First-principles data

- Hf₃ZrPd₂ (P4mm): r2SCAN cell volume V 116.3 Å³, number of formula units Z 1, volume per atom 19.39 Å³
- Ag₂ZnSiTe₄ (I4̄): HSE06 cell volume (Z = 2) 481.5 Å³
- LaScTe₃ (Pnma): r2SCAN volume of the unit cell (Z = 4) 642.4 Å³
- Rb₂YScS₄ (P2/m): vdW-DF2 volume of the unit cell 218.4 Å³, number of atoms in the cell 8, volume per atom 27.30 Å³